Calculated properties

DFT (r2SCAN) run on Y3AgAu2In3 in P-62m, (10-10) surface, ending in In over Au and, on the other side, ending in YAgIn over In finished: mean surface energy = 1.26 J/m², mean tensile surface stress averaged over directions = 1.2 N/m
DFT (r2SCAN) run on ordered SrIn₀.₅Ga₃.₅ in P-4m2, (001) surface, outermost layer Ga, subsurface InGa finished: work function = 4.3 eV
r2SCAN+U run on Mg₄VO₅ in P6₃/mmc finished: largest atomic moment = 2.16 μB, magnetisation = 0.00 T, lead of parallel spins over the best other order = -384 meV per magnetic atom
DFT (r2SCAN) run on Sc₃Mg₂Zn₂ in C2/m finished: states at the Fermi level = 0.84 per eV per atom
DFT (r2SCAN) run on HfAl3 in Pm-3m, at 12 GPa finished: lowest optical phonon at the zone centre (negative if imaginary) = 236.0 cm⁻¹
r2SCAN with HSE06 band edges run on CoGeTe in Pbca, tellurium-site vacancy (V_Te) finished: unpaired electrons (charge +1) = 1, unpaired electrons (charge 0) = 2
r2SCAN+rVV10 run on NbTe₂(10-1) grown on CaCd₂Sb₂(10-11) (remark: this method failed a lab check: work of separation) finished: work of separation = 0.31 J/m²
DFT (r2SCAN) run on LaCoGa5 in P4/mmm finished: bulk modulus = 85 GPa
HSEsol run on PuSb in Fm-3m finished: theoretical band gap = 0.0 eV
Boltzmann equation in the hybrid HSE06 run on Y₂NS in R-3m (remark: without scattering by electrons; metallic, and in good metals electrons carry most of the heat; the lattice part leaves out scattering by electrons, so may be too high) finished: ratio of the best direction's lattice thermal conductivity to the worst's at 300 K by the Boltzmann equation in HSE06 = 1.00, lattice thermal conductivity in its worst direction at 300 K by the Boltzmann equation in HSE06 = 17.43 W/(m K), mean lattice thermal conductivity at 300 K by the Boltzmann equation in HSE06 = 17.47 W/(m K), mean lattice thermal conductivity in HSE06 at 300 K in grains of 20 nm = 5.2 W/(m K)
r2SCAN+D3(BJ)-ATM run on Sc₂InS₄ in I4₁/amd, neutral sulfur-site vacancy (V_S), pure-element reservoirs, 28-atom supercell finished: defect formation energy = 3.1 eV
DFT (r2SCAN) run on Li3Ag3ZnF8 in R-3m finished: mean Bader charge (Li) = 0.92 e, mean Bader charge (Ag) = 0.74 e, mean Bader charge (Zn) = 1.48 e, mean Bader charge (F) = -0.81 e